cubic Sc3Au3Sb4 (I-43d) by r²SCAN → energy above hull 47 meV/atom, cohesive energy 3.94 eV/atom, density 9.01 g/cm³, formation energy with spin-orbit coupling -0.702 eV/atom
trigonal Ca2(OH)2BrCl (P3m1) by r²SCAN → energy above hull 1 meV/atom, cohesive energy 4.41 eV/atom, density 2.87 g/cm³
orthorhombic CsRbPtSe2 (Imm2) by r²SCAN+rVV10 → energy above hull 8 meV/atom, cohesive energy 3.69 eV/atom, density 6.27 g/cm³, formation energy with spin-orbit coupling -1.049 eV/atom
orthorhombic LiInF4 (Pbcn) by r²SCAN → energy above hull 0.0 meV/atom, cohesive energy 4.20 eV/atom, density 4.75 g/cm³
orthorhombic CsCu2TaSe4 (Ama2) by r²SCAN+rVV10 → energy above hull 0.0 meV/atom, cohesive energy 4.41 eV/atom, density 5.79 g/cm³, formation energy with spin-orbit coupling -0.883 eV/atom
triclinic C15H15N3OS (P-1) by r²SCAN+rVV10 → energy above hull 207 meV/atom, cohesive energy 4.95 eV/atom, density 1.44 g/cm³
Al4SnS7 (Pmn21) by r²SCAN → energy above hull 8 meV/atom, cohesive energy 4.32 eV/atom, density 2.62 g/cm³, formation energy with spin-orbit coupling -1.125 eV/atom
hexagonal YNb3Se6 (P6_3/mcm) by r²SCAN → energy above hull 0.0 meV/atom, cohesive energy 5.19 eV/atom, density 6.10 g/cm³